- S6Sn2Zr in P-3m1, #164: rev-vdW-DF2 (remark: without LO-TO splitting) top optical phonon 347 cm-1
- In(NO3)3 in Cc, O vacancy: HSE06 (remark: further charges may be stable) transition level above valence band (+1/0) 0.90 eV, transition level below conduction band (+1/0) 4.40 eV
- C26H32N2 in P-1, #2: r2SCAN+rVV10 bulk modulus 13 GPa
- CoGa2Pt9 in P4/mmm, #123: r²SCAN electrons per atom (filled shells, Ga 4p) 2.1, band centre from the Fermi level (filled shells, Ga 4p) -5.03 eV
- MgO8Ti4 in P1, #1: r2SCAN+U and HSE06 strongest infrared line 430 cm-1, strongest infrared line's intensity 1523 km/mol, total infrared intensity 18217 km/mol, highest polar longitudinal frequency 846 cm-1
- LuSn2Zn in P4/nmm, #129: r²SCAN colour CIELAB (L*) 81, colour CIELAB (a*) -2, colour CIELAB (b*) -3, colour CIELAB (C*) 3
- PtSSnTe3 in P3m1, #156, -0.5% uniaxial strain along [11-20]: rVV10 lowest optical phonon at the zone centre (negative if imaginary) 31.94 cm⁻¹
- Cs2CdAsH in P21/m, (100) surface, 7.2 Å film: HSE06 surface ionization energy 2.47 eV
- CaLaC in C2/m: r²SCAN density 3.36 g/cm³, energy above competing phases 5 meV/atom, cohesive energy 4.73 eV/atom, states at Fermi level 0.61 per eV per atom
- gadolinium scandate (001)/boron arsenide (110) interface: r2SCAN+rVV10 work of separation 2.40 J/m², shortest distance across 1.43 Å, interface dipole -3.38 eV
- AgLuSe2 in P212121, #19: r2SCAN shifted to the HSE06 gap refractive index at 589 nm (along a) 2.92, refractive index at 589 nm (along b) 3.03, refractive index at 589 nm (along c) 2.99
- Hf2ZrNi2Pd2P4 in Pm: r²SCAN plasma frequency 1.12 eV, rms Fermi velocity 2.14 ×10⁵ m/s, resistivity times mean free path 97.5 ×10⁻¹⁶ Ω m², lowest plasma frequency 0.90 eV, highest plasma frequency 1.31 eV, resistivity times mean free path along best axis 81.8 ×10⁻¹⁶ Ω m²
- Au3Lu3Sb4 in I-43d, #220, at 600 K: r²SCAN lattice thermal conductivity 0.54 W/(m K), isotopically pure lattice thermal conductivity 0.55 W/(m K), lattice thermal conductivity in 100 nm grains 0.45 W/(m K), lattice thermal diffusivity 0.31 mm²/s, isochoric heat capacity 1.75 MJ/(m³ K), heat capacity weighted anharmonic linewidth percent of frequency 4.3
- Ba2C in P4/mmm, #123: r²SCAN mean interband ε2 from 800 to 2500 nm 15
- osmium dioxide in Pa-3, #205: r²SCAN field gradient Vzz (O) -3.95 ×10²¹ V/m², field gradient's asymmetry (O) 0.00, quadrupole coupling size (O) 2.45 MHz, highest NQR line (O) 0.734 MHz
- CFeGeMn2 in C2/m, #12: r²SCAN net moment 0.00 μB/atom
- Ba4InNbO8 in Cmmm, #65: HSE06 calculated band gap 4.65 eV
- La2Rh2Pd, (100) film, about 9 Å thick (on the ordered crystal's own axes), with Lu for the outermost La: HSE06 calculated band gap 0.00 eV
- Ba2GaN in Pnma: r2SCAN+rVV10 field gradient Vzz (Ga) -15.7 ×10²¹ V/m², field gradient's asymmetry (Ga) 0.11, quadrupole coupling size (Ga) 65.1 MHz, highest NQR line (Ga) 32.6 MHz, field gradient Vzz (N) 0.99 ×10²¹ V/m², field gradient's asymmetry (N) 0.61
- LaNO2Zr in Pnma, #62: r²SCAN energy above hull 19 meV/atom, cohesive energy 7.06 eV/atom, density 6.51 g/cm³
- tetraindium triselenide in Pnnm, #58: r2SCAN+rVV10 mean electron mass 0.17 m_e
- Fe2HfO9Sr3 in P-3m1, #164: r2SCAN+U sizes of spin moments (with spin-orbit coupling, Fe) 3.49 μB, net spin moment (with spin-orbit coupling) 8.00 μB per formula unit
- nitrogen oxide trifluoride(111) slab in Pa-3, #205: r²SCAN surface energy 0.03 J/m2
- CoCuGe2Mn(10-11) slab in P3m1, #156: r²SCAN surface energy 1.28 J/m2